Computed values

| Crystal | Symmetry | Method | Result |
|---|---|---|---|
| O3SrZn2 | Pmn21, #31 | DFT-r2SCAN | cell volume 165.5 Å³; number of atoms in the cell 12; volume per atom 13.79 Å³ |
| La5Nb2O12 | C2/m, #12 | DFT-r2SCAN | cell volume (Z = 2) 591.4 Å³ |